Computed values

LuCu2O4 (C2/c) by DFT (r2SCAN) => F_vib(50 K) 65 meV per atom, F_vib(100 K) 63 meV per atom, F_vib(200 K) 55 meV per atom, F_vib(298 K) 38 meV per atom, F_vib(600 K) -48 meV per atom, F_vib(1000 K) -218 meV per atom
BaYSe2F (P4/mmm) by r2SCAN+rVV10 => F_vib(50 K) 25 meV per atom, F_vib(100 K) 18 meV per atom, F_vib(200 K) -9 meV per atom, F_vib(298 K) -47 meV per atom, F_vib(600 K) -206 meV per atom, F_vib(1000 K) -477 meV per atom
Ta2V3Si (P63/mmc) by DFT (r2SCAN) => F_vib(50 K) 38 meV per atom, F_vib(100 K) 36 meV per atom, F_vib(200 K) 21 meV per atom, F_vib(298 K) -4 meV per atom, F_vib(600 K) -123 meV per atom, F_vib(1000 K) -339 meV per atom
NaErGeO4 (Pnma) by DFT (r2SCAN) => F_vib(50 K) 64 meV per atom, F_vib(100 K) 63 meV per atom, F_vib(200 K) 53 meV per atom, F_vib(298 K) 35 meV per atom, F_vib(600 K) -57 meV per atom, F_vib(1000 K) -233 meV per atom
YVO3 (C2/c) by r2SCAN+U => F_vib(50 K) 65 meV per atom, F_vib(100 K) 63 meV per atom, F_vib(200 K) 55 meV per atom, F_vib(298 K) 40 meV per atom, F_vib(600 K) -44 meV per atom, F_vib(1000 K) -211 meV per atom
Fe2ZrO5 (Cmcm) by r2SCAN+U => F_vib(50 K) 66 meV per atom, F_vib(100 K) 65 meV per atom, F_vib(200 K) 57 meV per atom, F_vib(298 K) 42 meV per atom, F_vib(600 K) -42 meV per atom, F_vib(1000 K) -209 meV per atom
Mn3PtO8 (R-3m) by r2SCAN+U+rVV10 => F_vib(50 K) 80 meV per atom, F_vib(100 K) 79 meV per atom, F_vib(200 K) 74 meV per atom, F_vib(298 K) 62 meV per atom, F_vib(1000 K) -152 meV per atom
gamma-Sr2GeSe4 by r2SCAN+rVV10 => F_vib(50 K) 24 meV per atom, F_vib(100 K) 18 meV per atom, F_vib(298 K) -44 meV per atom, F_vib(600 K) -200 meV per atom, F_vib(1000 K) -466 meV per atom
Zn2TeSe (R3m) by r2SCAN+rVV10 => F_vib(50 K) 25 meV per atom, F_vib(100 K) 20 meV per atom, F_vib(200 K) -4 meV per atom, F_vib(298 K) -38 meV per atom, F_vib(600 K) -188 meV per atom, F_vib(1000 K) -447 meV per atom
Pd4Se (P-421c) by DFT (r2SCAN) => F_vib(50 K) 23 meV per atom, F_vib(100 K) 18 meV per atom, F_vib(200 K) -6 meV per atom, F_vib(298 K) -42 meV per atom, F_vib(600 K) -196 meV per atom, F_vib(1000 K) -459 meV per atom
HgZnS2 (Pmc21) by DFT (r2SCAN) => F_vib(50 K) 31 meV per atom, F_vib(100 K) 26 meV per atom, F_vib(200 K) 3 meV per atom, F_vib(298 K) -30 meV per atom, F_vib(600 K) -174 meV per atom, F_vib(1000 K) -424 meV per atom
Ba2Ni3F10 (C2/m) by r2SCAN+U => F_vib(50 K) 46 meV per atom, F_vib(100 K) 43 meV per atom, F_vib(200 K) 30 meV per atom, F_vib(298 K) 7 meV per atom, F_vib(600 K) -103 meV per atom, F_vib(1000 K) -307 meV per atom
Ba2Ag2ThSe5 (C2/m) by r2SCAN+rVV10 => F_vib(50 K) 19 meV per atom, F_vib(100 K) 11 meV per atom, F_vib(200 K) -18 meV per atom, F_vib(298 K) -59 meV per atom, F_vib(600 K) -228 meV per atom, F_vib(1000 K) -513 meV per atom
CuIn2AsS2 (I-4m2) by DFT (r2SCAN) => F_vib(50 K) 30 meV per atom, F_vib(100 K) 25 meV per atom, F_vib(298 K) -29 meV per atom, F_vib(600 K) -172 meV per atom, F_vib(1000 K) -420 meV per atom
ZnInGaTe2Se2 (P1) by r2SCAN+rVV10 => F_vib(50 K) 24 meV per atom, F_vib(100 K) 18 meV per atom, F_vib(200 K) -7 meV per atom, F_vib(298 K) -44 meV per atom, F_vib(600 K) -199 meV per atom, F_vib(1000 K) -465 meV per atom
BaZnMnSe3 (Cmcm) by r2SCAN+rVV10 => F_vib(50 K) 22 meV per atom, F_vib(100 K) 16 meV per atom, F_vib(200 K) -10 meV per atom, F_vib(298 K) -47 meV per atom, F_vib(600 K) -206 meV per atom, F_vib(1000 K) -475 meV per atom
Y4CoCr3O12 (P-1) by r2SCAN+U => F_vib(50 K) 69 meV per atom, F_vib(100 K) 68 meV per atom, F_vib(200 K) 61 meV per atom, F_vib(298 K) 47 meV per atom, F_vib(600 K) -31 meV per atom, F_vib(1000 K) -191 meV per atom
La3MnAlSe7 (P63) by r2SCAN+rVV10 => F_vib(50 K) 26 meV per atom, F_vib(100 K) 21 meV per atom, F_vib(200 K) -3 meV per atom, F_vib(298 K) -37 meV per atom, F_vib(600 K) -186 meV per atom, F_vib(1000 K) -444 meV per atom
Ba2CrWO6 (I4/mmm) by r2SCAN+U => F_vib(50 K) 56 meV per atom, F_vib(100 K) 54 meV per atom, F_vib(200 K) 41 meV per atom, F_vib(298 K) 20 meV per atom, F_vib(600 K) -83 meV per atom, F_vib(1000 K) -275 meV per atom